Calculated properties

| Compound | Symmetry | Theory | Volume of the unit cell (hexagonal axes, Z = 3) [Å³] |
|---|---|---|---|
| Pb3Ge7 | R3m, rhombohedral | r2SCAN+rVV10 | 814.2 |